{"formula": "AgAuAl₂O₄", "sg": "C2", "xc": "rev-vdW-DF2", "volume [Å³ per atom]": 16.5}
{"formula": "ordered Hf₀.₇₅Zr₀.₂₅O₂", "sg": "R-3m", "case": "under 15 GPa pressure", "xc": "MACE-MPA-0+D3(BJ) (machine-learned potential)", "volume [Å³ per atom]": 10.3}
{"formula": "BaPd₂InSn", "sg": "P4/nmm", "xc": "r2SCAN", "volume [Å³ per atom]": 24.7}
{"formula": "Ti₃Fe₂Pd", "sg": "P4/mmm", "case": "biaxially strained by +2% in the (001) plane", "xc": "r2SCAN", "volume [Å³ per atom]": 13.9}
{"formula": "RhPdCuGa", "sg": "F-43m", "xc": "r2SCAN", "volume [Å³ per atom]": 13.3}
{"formula": "Y₂TiN₂", "sg": "I4/mmm", "xc": "r2SCAN", "volume [Å³ per atom]": 15.7}
{"formula": "CdZnTeSe", "sg": "R3m", "xc": "r2SCAN", "volume [Å³ per atom]": 28.7}
{"formula": "Cs3GdSb2O6", "sg": "P-3m1", "xc": "r2SCAN", "volume [Å³ per atom]": 22.6}